DFT results

* orthorhombic Sb2O3 (Pccn), Te-for-Sb substitution (Te(Sb)), under the most favorable growth conditions for the defect: r2SCAN with HSE06 band edges formation energy with the Fermi level at midgap 0.87 eV
* MgNH (P6/m), Al on Mg's site, site 6k at 0.13 0.72 0.5, in equilibrium with the phases into which the crystal would decompose: r2SCAN with HSE06 band edges formation energy with the Fermi level at midgap -0.02 eV
* monoclinic Cu2CdSnTeSe3 (Cm), Cu monovacancy (V(Cu)), under the most favorable growth conditions for the defect: r2SCAN+rVV10 with HSE06 band edges formation energy with the Fermi level at midgap 0.27 eV
* Sr3Ta6Si4O26 (P-62m), La on Sr's site, in the growth that favours it most: r2SCAN with HSE06 band edges (remark: further charges may be stable) formation energy with the Fermi level at midgap -1.56 eV
* orthorhombic Y3GaS6 (Cmc21), S-on-Ga antisite defect (S(Ga)), under the most favorable growth conditions for the defect: r2SCAN with HSE06 band edges formation energy with the Fermi level at midgap 1.33 eV
* CdErCsTe3 (Cmcm), Fe substituting for Er, defect formation energy minimized over growth conditions: r2SCAN+rVV10 with HSE06 band edges formation energy with the Fermi level at midgap 0.84 eV
* B-Ta2O5 (C2/c), Mo-for-Ta substitution (Mo(Ta)), under the most favorable growth conditions for the defect: r2SCAN with HSE06 band edges formation energy with the Fermi level at midgap -0.02 eV
* AlTlGeS3 (P21/m), Ce substituting for Ge, defect formation energy minimized over growth conditions: r2SCAN with HSE06 band edges (remark: further charges may be stable) formation energy with the Fermi level at midgap 2.80 eV
* stibioclaudetite (SbAsO3), As interstitial (As(i)), under the most favorable growth conditions for the defect: r2SCAN+rVV10 with HSE06 band edges (remark: further charges may be stable) formation energy with the Fermi level at midgap 3.17 eV
* tetragonal CdGeN2 (I-42d), N interstitial (N(i)), chemical potentials set by the host's decomposition products: r2SCAN with HSE06 band edges (remark: further charges may be stable) formation energy with the Fermi level at midgap 3.34 eV
* cubic ordered Hg0.25Cd0.75Te (P-43m), F-for-Te substitution (F(Te)), under the most favorable growth conditions for the defect: r2SCAN+rVV10 with HSE06 band edges formation energy with the Fermi level at midgap 1.36 eV
* BaSr2AlO4F (I4/mcm), Cl on O's site, in the growth that favours it most: r2SCAN with HSE06 band edges formation energy with the Fermi level at midgap 1.57 eV
* orthorhombic Ag2GeTeS2 (Imm2), Sb-for-Ge substitution (Sb(Ge)), under the most favorable growth conditions for the defect: r2SCAN+rVV10 with HSE06 band edges formation energy with the Fermi level at midgap 0.93 eV
* C15H10CdO6 (P2/c), N on O's site, site 4g at 0.07 0.16 0.97, in equilibrium with the phases into which the crystal would decompose: r2SCAN+rVV10 with HSE06 band edges formation energy with the Fermi level at midgap 2.63 eV
* monoclinic RuAsSe (P21), P-for-Se substitution (P(Se)), 2a position (0.16, 0.37, 0.57), optimal growth conditions for forming this defect: r2SCAN with HSE06 band edges formation energy with the Fermi level at midgap 0.38 eV
* chalcopyrite CdGeP2 (I-42d), Li on Cd's site, in the growth that favours it most: r2SCAN with HSE06 band edges formation energy with the Fermi level at midgap 0.24 eV